{"formula": "Ti₄C₂PS", "sg": "P-6m2, #187", "xc": "DFT (r2SCAN)", "absorption of a small sphere in water (400 to 700 nm) [μm²/μm³]": 15, "absorption of a small sphere in water (700 to 1350 nm) [μm²/μm³]": 6.0}
{"formula": "glassy Sr₂₀Ti₂₀O₆₀", "case": "point defect Hᵢ, arithmetic mean over sites, Fermi level at E_V, with respect to molecular H₂", "xc": "hybrid DFT (HSE06)", "remark": "this method failed its lab check; a learned potential made the glass; the carrier often lies away from the defect", "formation energy (charge 0) [eV]": 0.41}